Calculated properties

When As3AlN4 in R3m is calculated with r²SCAN, the volume is 16.2 Å³ per atom. When pyrite-type ZnSe2 (gap: HSE06, wavelength: 589, thickness: 500) is calculated with an independent-particle absorption spectrum (r²SCAN, shifted to HSE06's gap), the theoretical height of the onset of absorption above the band gap is 0.47 eV, the refractive index at 589 nm is 3.63 and the birefringence at 589 nm is 0.000. When BaSrAuSb in F-43m is calculated with r²SCAN + spin-orbit coupling (remark: The undoped crystal's own electrons and holes change the coefficient by 10 μV/K or more up to 10¹⁹ per cm³ at 900 K, and the second set's often at heavier doping and lower temperature too. Those values hang on the gap, and on giving electrons and holes the same relaxation time. r2SCAN usually makes a gap too narrow. HSE06 gives these bands a gap of 0.85 eV), the undoped Seebeck coefficient (600 K) is -140 μV/K and the undoped Seebeck coefficient (900 K) is -56 μV/K. We ran r²SCAN shifted to the HSE06 gap on RbLiCd3O4 in Cm and found that its refractive index at 589 nm (at 11° from c) is 2.20, its refractive index at 589 nm (at 32° from a) is 2.32 and its refractive index at 589 nm (along b) is 2.33.